DFT results

Cr3GaN in P-4m2
functional: r²SCAN
maximum integrated spin magnetization within an atomic sphere: 2.43 μB

Ra2CeRuO6 in Fm-3m, (111) surface, on: cation
functional: r²SCAN
remark: with the H2O split
E$_{ads}$(H$_{2}$O) on a metal or metalloid ion: -1.22 eV
E$_{ads}$(CO) − E$_{ads}$(H$_{2}$O) on a metal or metalloid ion: -1.05 eV